Calculated properties

r2SCAN+rVV10 run on triclinic C30H28N4 (space group P-1, no. 2) finished: conduction-band effective mass at 16° from [01−1] = 1.2 m_e, effective mass of electrons at an angle of 14° to the crystallographic a axis = 2.8 m_e, conduction-band effective mass at 32° from [111] = 15 m_e